[MACE-MPA-0 (machine-learned potential)] La2P4O8BrCl (I4/mmm): unit cell volume (32 atoms) = 457.2 Å³, volume per atom = 14.29 Å³
[AM05] CsLiTeO4 (F-43m): volume of the unit cell (28 atoms) = 637.0 Å³
[r2SCAN] karelianite (vanadium sesquioxide): unit cell volume (hexagonal axes) = 297.3 Å³, number of atoms in the cell = 30
[GAM] CuScO₂ (P4̄2₁m): unit-cell volume = 92.74 Å³, number of formula units Z = 2
[HSE06] Nb₂LiNaS₄ (P3̄m1): volume of the unit cell (8 atoms) = 132.7 Å³
[r2SCAN] GeSeS (P2₁/c): cell volume = 329.9 Å³, number of formula units Z = 4
[r2SCAN] SnAgCa (Pnma): cell volume V (Z = 4) = 295.3 Å³, volume per atom = 24.61 Å³
[PBEsol] AgRhCa₂N (P4/mmm): unit cell volume = 93.18 Å³, number of formula units Z = 1